| Formula | Symmetry | Functional | Result | experiment |
|---|---|---|---|---|
| orthorhombic Eu1 In1 Pt1 | Pnma | r²SCAN | ρ 10.95 g/cm3; formation energy with respect to competing phases -38 meV/atom; cohesive energy (E_coh) 4.38 eV per atom; density of states at the Fermi energy 0.81 per eV per atom | - |
| monoclinic Bi1 O2 Rb1 | C2/c | r2SCAN+rVV10 | ρ 6.62 g/cm3; cohesive energy (E_coh) 3.78 eV per atom | - |
| orthorhombic As2 K2 Pt1 | Cmcm | r²SCAN | ρ 4.99 g/cm3; cohesive energy (E_coh) 3.25 eV per atom | - |
| monoclinic K1 La1 S4 Si1 | P2₁ | r2SCAN+rVV10 | ρ 3.12 g/cm3; formation energy with respect to competing phases -41 meV/atom; cohesive energy (E_coh) 4.89 eV per atom | K1 La1 S4 Si1 (monoclinic): density 3.127 g/cm³ (single crystal, from X-ray cell) |
| Y2Pt3Al2 | Pbam | r²SCAN | ρ 10.39 g/cm3; formation energy with respect to competing phases 65 meV/atom; cohesive energy (E_coh) 5.84 eV per atom; density of states at the Fermi energy 0.66 per eV per atom | - |
| AuCl | P42/ncm | r2SCAN+D4 | ρ 7.75 g/cm3; formation energy with respect to competing phases 10 meV/atom | AuCl (I41/amd): density 7.8 g/cm³ (293 K, pycnometry) |
| zircon-type titanium orthosilicate | - | r²SCAN | ρ 4.00 g/cm3; formation energy with respect to competing phases 120 meV/atom; cohesive energy (E_coh) 6.51 eV per atom | - |
| gamma-lithium tetrathiophosphate | - | GGA-PBE | ρ 1.87 g/cm3; formation energy with respect to competing phases -29 meV/atom; cohesive energy (E_coh) 3.52 eV per atom | - |